DFT results

compound, method, unit cell volume [Å³], number of atoms in the cell
B1 CdTe, PBEsol, 218.1, 8